Calculated properties

Task: estimate the r²SCAN+rVV10 result for Ge4TeSe3 in Pmn21.
Answer: average QTAIM charge of Ge 0.62 e, average QTAIM charge of Te -0.41 e and average QTAIM charge of Se -0.69 e

Q: What does r²SCAN+rVV10 give for Am1 Ge1 Rb1 S4 in P2$_1$?
A: The average QTAIM charge of Rb is 0.84 e, the average QTAIM charge of Am is 1.82 e, the average QTAIM charge of Ge is 1.40 e and the average QTAIM charge of S is -1.01 e.